SOGGA predicts that intermetallic Ta2MnRu in P4/mmm, tetragonal has a cell volume V of 58.27 Å³, a number of formula units Z of 1 and a volume per atom of 14.57 Å³.

LDA predicts that zinc blende HgSe in F-43m, cubic has a cell volume V (Z = 4) of 223.7 Å³.

PET-OMat-S (machine-learned potential) gives intermetallic Fe3Rh5 in P4/mmm, tetragonal a cell volume V (8 atoms) of 102.5 Å³ and a volume per atom of 12.81 Å³.

HSE06 gives HgZn3Te3S in Cm, monoclinic a cell volume V of 449.4 Å³ and a number of formula units Z of 2.

PBEsol predicts that NbTaCN in P31m, trigonal has a cell volume V (Z = 3) of 139.2 Å³.

r2SCAN gives promethium selenide (Pm2Se3) in Pnma, orthorhombic a cell volume V of 527.8 Å³ and a number of atoms in the cell of 20.

r2SCAN+rVV10 predicts that CsK2InCl4 in P2/m has a cell volume V (8 atoms) of 266.2 Å³ and a volume per atom of 33.27 Å³.

r2SCAN gives vanadium ruthenium silicide (V2RuSi6) in C2, monoclinic a cell volume V (18 atoms) of 224.5 Å³ and a volume per atom of 12.47 Å³.

PBEsol predicts that CdGeN2 in P3m1, trigonal has a cell volume V (4 atoms) of 53.58 Å³.

PBE+D3(BJ) gives 2H-TaS2 a cell volume V (Z = 2) of 113.6 Å³.

PET-OMat-S (machine-learned potential) gives zirconium cobalt nickel germanide (Zr4CoNi3Ge4) in I-42m, tetragonal a cell volume V of 384.0 Å³ and a number of atoms in the cell of 24.

rSCAN gives silver vanadium selenide (Ag3VSe4) in P-43m, cubic a cell volume V (Z = 1) of 234.5 Å³.

r2SCAN gives intermetallic UPd2Al3 in P6/mmm, hexagonal a cell volume V (6 atoms) of 106.3 Å³.

r2SCAN gives GaMo3N5 in P21/m a cell volume V (72 atoms) of 781.9 Å³.

revPBE+D3(BJ) gives ceria (CeO2) in Fm-3m a cell volume V (12 atoms) of 161.8 Å³.

r2SCAN predicts that SrNb2O6 in Pmm2 has a cell volume V (Z = 1) of 125.5 Å³.